Simulation summary

We ran r²SCAN + spin-orbit coupling on holes in the valence band of tetragonal SrSnTa2O7 (space group I-4m2) (remark: The undoped crystal's own electrons and holes change the coefficient by 10 μV/K or more up to 10¹⁸ per cm³ at 600 K and up to 10¹⁹ at 900 K, and the second set's often at heavier doping and lower temperature too. Those values, of which some even have their sign reversed, hang on the gap, and on giving electrons and holes the same relaxation time. r2SCAN usually makes a gap too narrow. HSE06 gives these bands a gap of 1.33 eV) and found that its highest power factor normalised by the relaxation time at 300 K is 5.6 ×10¹⁰ W/(m K² s), its highest power factor normalised by the relaxation time at 600 K is 11 ×10¹⁰ W/(m K² s) and its highest power factor normalised by the relaxation time at 900 K is 15 ×10¹⁰ W/(m K² s).
When electron carriers in trigonal La2GeI2 (space group P-3m1) is calculated with HSE06 + spin-orbit coupling, the highest power factor normalised by the relaxation time at 300 K is 14 ×10¹⁰ W/(m K² s), the highest power factor normalised by the relaxation time at 600 K is 35 ×10¹⁰ W/(m K² s) and the highest power factor normalised by the relaxation time at 900 K is 54 ×10¹⁰ W/(m K² s).
When electron carriers in hexagonal BaO (space group P63/mmc) is calculated with HSE06 + spin-orbit coupling, the highest power factor normalised by the relaxation time at 300 K is 6.3 ×10¹⁰ W/(m K² s), the highest power factor normalised by the relaxation time at 600 K is 22 ×10¹⁰ W/(m K² s) and the highest power factor normalised by the relaxation time at 900 K is 47 ×10¹⁰ W/(m K² s).
When electrons in Zn3Al2Se6 (space group R3) is calculated with HSE06 + spin-orbit coupling, the highest power factor normalised by the relaxation time at 300 K is 1.7 ×10¹⁰ W/(m K² s), the highest power factor normalised by the relaxation time at 600 K is 4.6 ×10¹⁰ W/(m K² s) and the highest power factor normalised by the relaxation time at 900 K is 14 ×10¹⁰ W/(m K² s).
We ran HSE06 + spin-orbit coupling on electron carriers in rhombohedral CaAg6F8 (space group R-3) and found that its highest power factor normalised by the relaxation time at 300 K is 3.1 ×10¹⁰ W/(m K² s), its highest power factor normalised by the relaxation time at 600 K is 8.6 ×10¹⁰ W/(m K² s) and its highest power factor normalised by the relaxation time at 900 K is 15 ×10¹⁰ W/(m K² s).
When holes in the valence band of trigonal Sr3TeS2 (space group P-3m1) is calculated with HSE06 + spin-orbit coupling, the highest power factor normalised by the relaxation time at 300 K is 4.1 ×10¹⁰ W/(m K² s), the highest power factor normalised by the relaxation time at 600 K is 7.9 ×10¹⁰ W/(m K² s) and the highest power factor normalised by the relaxation time at 900 K is 12 ×10¹⁰ W/(m K² s).
When holes in Zn5Se4S (space group R3m) is calculated with r²SCAN + spin-orbit coupling, the highest power factor normalised by the relaxation time at 300 K is 4.2 ×10¹⁰ W/(m K² s), the highest power factor normalised by the relaxation time at 600 K is 17 ×10¹⁰ W/(m K² s) and the highest power factor normalised by the relaxation time at 900 K is 34 ×10¹⁰ W/(m K² s).
When electrons in Sc2(CO3)3 (space group I213) is calculated with r²SCAN + spin-orbit coupling (remark: The electrons are so heavy that they may hop rather than move in bands, which the calculation assumes), the highest power factor normalised by the relaxation time at 300 K is 8.0 ×10¹⁰ W/(m K² s), the highest power factor normalised by the relaxation time at 600 K is 8.0 ×10¹⁰ W/(m K² s) and the highest power factor normalised by the relaxation time at 900 K is 7.5 ×10¹⁰ W/(m K² s).